| formula | space group | theory | ρλ along the worst axis [×10⁻¹⁶ Ω m²] |
|---|---|---|---|
| orthorhombic NaHg | No. 63 | DFT-r2SCAN | 33.4 |
| tetragonal La9ScIn2 | No. 123 | DFT-r2SCAN | 50.9 |